First-principles data

When Ge1 H2 Rb1 (C2) is calculated with r2SCAN+rVV10, the field gradient Vzz (Rb) is -1.70 ×10²¹ V/m², the field gradient's asymmetry (Rb) is 0.30, the quadrupole coupling size (Rb) is 5.49 MHz, the highest NQR line (Rb) is 2.79 MHz, the field gradient Vzz (Ge) is -11.5 ×10²¹ V/m² and the field gradient's asymmetry (Ge) is 0.54.
When La6IrP2Se3 (C2/m) is calculated with r2SCAN+rVV10, the field gradient Vzz (P) is 0.78 ×10²¹ V/m² and the field gradient's asymmetry (P) is 0.82.
We ran r2SCAN+rVV10 on Cs1 Np1 Se1 Te1 (R3m) and found that its field gradient Vzz (Se) is 0.42 ×10²¹ V/m² and its field gradient's asymmetry (Se) is 0.39.
When AuAlTe2 (Pccm) is calculated with r2SCAN+rVV10, the field gradient Vzz (Al) is 0.22 ×10²¹ V/m², the field gradient's asymmetry (Al) is 0.44, the quadrupole coupling size (Al) is 0.771 MHz, the highest NQR line (Al) is 0.223 MHz, the field gradient Vzz (Te) is 11.8 ×10²¹ V/m² and the field gradient's asymmetry (Te) is 0.88.
When Cs3 Np1 Rb2 S6 (C2/m) is calculated with r2SCAN+rVV10, the field gradient Vzz (Rb) is 4.90 ×10²¹ V/m², the field gradient's asymmetry (Rb) is 0.33, the quadrupole coupling size (Rb) is 15.8 MHz and the highest NQR line (Rb) is 8.05 MHz.
We ran r2SCAN+U on O6 Pa1 Ta1 V1 (P-31c) and found that its field gradient Vzz (Ta) is 19.7 ×10²¹ V/m², its field gradient's asymmetry (Ta) is 0.00, its quadrupole coupling size (Ta) is 1510 MHz, its highest NQR line (Ta) is 324 MHz, its field gradient Vzz (V) is 0.63 ×10²¹ V/m² and its field gradient's asymmetry (V) is 0.00.
When Ag2 Ce1 K2 Se4 (C2/m) is calculated with r2SCAN+rVV10, the field gradient Vzz (K) is -0.53 ×10²¹ V/m², the field gradient's asymmetry (K) is 0.13, the quadrupole coupling size (K) is 0.773 MHz, the highest NQR line (K) is 0.387 MHz, the field gradient Vzz (Ag) is 1.09 ×10²¹ V/m² and the field gradient's asymmetry (Ag) is 0.87.
When ilmenite CdTiO3 (R-3) is calculated with r²SCAN, the field gradient Vzz (Cd) is 2.29 ×10²¹ V/m², the field gradient's asymmetry (Cd) is 0.00, the field gradient Vzz (Ti) is 2.16 ×10²¹ V/m², the field gradient's asymmetry (Ti) is 0.00, the quadrupole coupling size (Ti) is 12.9 MHz and the highest NQR line (Ti) is 2.76 MHz.